First-principles data

SrVP2 (Cmce)
functional: PET-OMat-S (machine-learned potential)
unit cell volume (32 atoms): 752.3 Å³